{"compound": "Ac2InTe", "space_group": "Cmcm", "method": "DFT-r2SCAN", "conventional cell volume (Z = 4) [Å³]": 598.4}
{"compound": "K2Na2Cd4Bi3As", "space_group": "I4mm", "method": "PET-OMat-S (machine-learned potential)", "conventional cell volume [Å³]": 764.8, "number of formula units Z": 2}
{"compound": "Al", "space_group": "Fm-3m", "method": "EAM (force field)", "conventional cell volume [Å³]": 66.43, "number of atoms in the cell": 4}
{"compound": "GeTe", "space_group": "P3m1", "method": "DFT (LDA)", "conventional cell volume (2 atoms) [Å³]": 56.58}
{"compound": "Be3Hg2SSe4", "space_group": "R3m", "method": "PET-OMAD-S (machine-learned potential)", "conventional cell volume (hexagonal axes) [Å³]": 615.1, "number of formula units Z": 3}
{"compound": "NbMo5W", "space_group": "Pm", "method": "PET-MAD-S 1.6 (machine-learned potential)", "conventional cell volume (14 atoms) [Å³]": 225.0}
{"compound": "BeAlB", "space_group": "F-43m", "method": "DFT-r2SCAN", "conventional cell volume [Å³]": 121.3, "number of atoms in the cell": 12}
{"compound": "TiMoCo", "space_group": "P3m1", "method": "DFT-r2SCAN", "conventional cell volume (3 atoms) [Å³]": 43.49}
{"compound": "Sc2AlN3", "space_group": "R3m", "method": "DFT-r2SCAN", "conventional cell volume (hexagonal axes) [Å³]": 204.8, "number of atoms in the cell": 18}
{"compound": "rock-salt NdS", "method": "DFT-PBE", "conventional cell volume [Å³]": 193.4, "number of atoms in the cell": 8}
{"compound": "Ca3Sn2GeTe6", "space_group": "P1", "method": "optB88-vdW", "conventional cell volume [Å³]": 395.0, "number of formula units Z": 1}
{"compound": "MgZnAsCl", "space_group": "P3m1", "method": "PET-MAD-S 1.6 (machine-learned potential)", "remark": "doubtful: the cell's symmetry or starting geometry may have kept it from a lower structure", "conventional cell volume (Z = 1) [Å³]": 103.8}
{"compound": "Ag2La4HgSn", "space_group": "Pmmm", "method": "DFT-r2SCAN", "conventional cell volume [Å³]": 232.4, "number of atoms in the cell": 8}
{"compound": "Ga2Te5", "space_group": "P2_1/c", "method": "r²SCAN+rVV10", "conventional cell volume (Z = 2) [Å³]": 468.9}
{"compound": "Si3Ge3N8", "space_group": "R3", "method": "DFT-PBEsol", "conventional cell volume (hexagonal axes, 42 atoms) [Å³]": 443.0, "volume per atom [Å³]": 10.55}
{"compound": "Sr2Rh", "space_group": "I4/mcm", "method": "DFT-r2SCAN", "conventional cell volume [Å³]": 371.4, "number of atoms in the cell": 12}
{"compound": "HfZr2W3N6", "space_group": "P-6", "method": "PET-OMat-S (machine-learned potential)", "conventional cell volume (12 atoms) [Å³]": 142.9}
{"compound": "α-PbO2-type SiO2", "method": "PET-OMat-S (machine-learned potential)", "conventional cell volume (12 atoms) [Å³]": 94.68, "volume per atom [Å³]": 7.890}
{"compound": "ScGaAl2N4", "space_group": "P3m1", "method": "MACE-MPA-0 (machine-learned potential)", "conventional cell volume [Å³]": 94.87, "number of formula units Z": 1}
{"compound": "Zr2PbC MAX phase", "method": "DFT-PBEsol", "conventional cell volume (Z = 2) [Å³]": 145.4}
{"compound": "Pt3Se4S2", "space_group": "R3", "method": "r²SCAN+D3(BJ)-ATM", "remark": "doubtful: it relaxed to a cell whose proportions differ from the given one's by over 8%", "conventional cell volume (hexagonal axes) [Å³]": 559.0, "number of atoms in the cell": 27}
{"compound": "GeSi11", "space_group": "C222", "method": "DFT-PBEsol", "conventional cell volume (Z = 2) [Å³]": 366.9}
{"compound": "Y8InAl7O24", "space_group": "P-1", "method": "r²SCAN0", "conventional cell volume (40 atoms) [Å³]": 415.2, "volume per atom [Å³]": 10.38}
{"compound": "Ta2NbN3", "space_group": "P-6", "method": "DFT-r2SCAN", "conventional cell volume (Z = 1) [Å³]": 68.66}